lanthanum tin nitride (La$_{9}$Sn$_{3}$N$_{2}$) in P$\bar{3}$m1, No. 164 was studied in r2SCAN, where its elastic shear modulus equals 21.5 GPa, its Young's modulus E equals 56.8 GPa, its negative ratio of transverse to axial strain equals 0.32, its density ρ equals 6.78 g/cm³, its B equals 53.9 GPa and its universal anisotropy index A^U equals 1.1.